Calculated properties

Compound; Symmetry; Theory; Result
Re2OsIr; P-6m2; r2SCAN; total magnetic moment per formula unit 0.00 μB
Mn2FeNiGe2; P21/m; r2SCAN; net moment 8.8 μB/formula unit